First-principles data

According to PBEsol+DMFT, a (0 0 1) slab of TaRh2 [Cmcm, orthorhombic] (9.7 Å thin film) has a Sommerfeld coefficient of 5.112 mJ/(mol K²).

At the PET-OMAD-S (machine-learned potential) level, ScInTe2 [R-3m, rhombohedral] shows a lowest zone-center optical phonon frequency (negative if imaginary) of 63.59 cm⁻¹, an orientation-averaged linear thermal expansion coefficient αL(300 K) of 20.64 ppm/K, an α⊥c(300 K) of 1.474 ppm/K, a c-axis coefficient of thermal expansion (CTE) at 300 K of 58.97 ppm/K, an overall Grueneisen parameter (T = 300 K) of 1.577 and a Cp (300 K) of 100.12 J/(mol K).